First-principles data

formula & space group & case & functional & remark & result \\
\hline
Ti₃C₂Sb & P6₃/mmc & - & r2SCAN & - & calculated density 6.04 g/cm³; E_compound − E_competing phases -9 meV/atom; atomization energy per atom 6.16 eV/atom; total DOS at the Fermi energy 0.40 per eV per atom \\
kotoite-type Mg₃(BO₃)₂ & - & boron vacancy defect (VB) & r2SCAN with HSE06 band edges & further charges may be stable & (2-/3-) triple acceptor level above the valence band 4.77 eV; (2-/3-) triple acceptor level below the conduction band 2.50 eV \\